We ran r2SCAN+rVV10 on RbAg2TaTe4 [Ama2] and found that its closest Ta–Te contact distance is 2.62 angstrom, its closest Ag–Te contact distance is 2.74 angstrom and its closest Rb–Te contact distance is 3.71 angstrom. We ran r2SCAN+U on the (10-14) surface of rhombohedral CoZrF6 [R-3] (ending in half a plane of F over half a plane of F and CoZrF2, from the bulk band edges) and found that its VBM depth below vacuum is 8.39 eV. We ran r2SCAN on BaIr3Si2 [P6/mmm] and found that its imaginary part of the dielectric constant due to interband transitions at 3 eV is 8.4 and its imaginary part of the dielectric constant due to interband transitions at 5 eV is 6.2. We ran r2SCAN+U on CaLaCrTiO6(0 0 1) surface [Pc] and found that its E_surf is 1.43 J/m2. When Cs2Mn3S4 [Ibam] is calculated with r2SCAN, the formation energy per atom is -1.33 eV per atom. When holes in CaMg3O4 [Pmmm] is calculated with HSE06 + SOC, the largest ratio of power factor to scattering time at 300 K is 12 ×10¹⁰ W/(m K² s), the largest ratio of power factor to scattering time at 600 K is 36 ×10¹⁰ W/(m K² s) and the largest ratio of power factor to scattering time at 900 K is 57 ×10¹⁰ W/(m K² s). When Hg4STe3 [R3m] is calculated with Stillinger-Weber (force field), the elastic stiffness coefficient c44 is 14.26 GPa, the ν_H is 0.349, the v_L (polycrystal) is 2.915 km s⁻¹, the speed of sound (shear waves, polycrystal) is 1.402 km s⁻¹ and the Debye temperature from elastic wave velocities is 149.0 K. We ran r2SCAN+rVV10 on TlYCdCl6 [P-31c] and found that its splitting of the top two valence bands is 0.30 eV.